Task: estimate the HSE result for trigonal Al4AsB2P5 [P3m1] (-0.75% biaxial strain parallel to (0001)).
Answer: calculated bandgap energy 1.12 eV